Crystal; Space group; Case; Functional; Result
ZrBrCl; No. 187; temperature: 300; r²SCAN+rVV10; "four-phonon contribution to the total scattering rate of heat-carrying phonons at 300 K (BTE, r2SCAN) 4 %; phonon mean free path at 50% cumulative lattice thermal conductivity at 300 K (BTE, r2SCAN) 60.7 nm"
KCaF3 (potassium calcium fluoride); No. 63; temperature: 300; DFT (r2SCAN); "four-phonon contribution to the total scattering rate of heat-carrying phonons at 300 K (BTE, r2SCAN) 22 %; phonon mean free path at 50% cumulative lattice thermal conductivity at 300 K (BTE, r2SCAN) 4.0 nm"
delafossite AgRhO2; No. 166; temperature: 300; DFT (r2SCAN); "four-phonon contribution to the total scattering rate of heat-carrying phonons at 300 K (BTE, r2SCAN) 16 %; phonon mean free path at 50% cumulative lattice thermal conductivity at 300 K (BTE, r2SCAN) 90.2 nm"
RbKTe2; No. 194; temperature: 300; r²SCAN+rVV10; "four-phonon contribution to the total scattering rate of heat-carrying phonons at 300 K (BTE, r2SCAN) 17 %; phonon mean free path at 50% cumulative lattice thermal conductivity at 300 K (BTE, r2SCAN) 9.0 nm"
SrI2 (strontium iodide); No. 60; temperature: 300; r²SCAN+rVV10; "four-phonon contribution to the total scattering rate of heat-carrying phonons at 300 K (BTE, r2SCAN) 29 %; phonon mean free path at 50% cumulative lattice thermal conductivity at 300 K (BTE, r2SCAN) 1.9 nm"
alpha-boron oxide; No. 152; -; DFT (r2SCAN); four-phonon contribution to the total scattering rate of heat-carrying phonons at 300 K (BTE, r2SCAN) 13 %
matlockite-type BaIF; P4/nmm; temperature: 300; DFT (r2SCAN); "four-phonon contribution to the total scattering rate of heat-carrying phonons at 300 K (BTE, r2SCAN) 16 %; phonon mean free path at 50% cumulative lattice thermal conductivity at 300 K (BTE, r2SCAN) 7.7 nm"
AgMgAuO4; No. 74; temperature: 300; DFT (r2SCAN); "four-phonon contribution to the total scattering rate of heat-carrying phonons at 300 K (BTE, r2SCAN) 12 %; phonon mean free path at 50% cumulative lattice thermal conductivity at 300 K (BTE, r2SCAN) 49.3 nm"